DFT results

## MnCo3P4 in Pm
DFT (r2SCAN) results
spontaneous magnetization: 0.068 T
spin polarization at the Fermi level: -10 %

## aluminum fluoride (AlF3) in Cmmm
DFT (r2SCAN) results
elastic modulus c44: 55.0 GPa
elastic modulus c55: 29.9 GPa
elastic modulus c66: 35.0 GPa

## Zr2Pd2InSb in I-42d
DFT (r2SCAN) results
constant-volume specific heat (Cv, 298 K): 0.226 J/g·K

## Ni(111) in contact with TeO2(101)
r2SCAN+rVV10 results
remark: this method failed its lab check
interfacial work of separation: 1.39 J m⁻²
effective work of adhesion min(W_sep, 2γ_metal): 1.39 J m⁻²
θc: 116 degrees

## Cr2CoNi9 in P4/mmm
DFT (r2SCAN) results
⟨q_Bader⟩(Cr): 0.83 e
⟨q_Bader⟩(Co): 0.25 e
⟨q_Bader⟩(Ni): -0.21 e

## rock-salt hafnium carbide, 600 K
DFT (r2SCAN) results
median heat-carrier MFP: 44 nm
median heat-carrier speed: 2.4 km s⁻¹
median lifetime of heat-carrying phonons: 16 ps

## CuPtNi2Al2 in Amm2, +0.8% uniaxial strain along [001]
DFT (r2SCAN) results
V/N: 12.5 Å^3/atom

## YMgGaS4 in Imma
DFT (r2SCAN) results
average vibrational frequency of the yttrium atoms: 152 1/cm
average vibrational frequency of the magnesium atoms: 212 1/cm
average vibrational frequency of the gallium atoms: 169 1/cm
average vibrational frequency of the sulfur atoms: 236 1/cm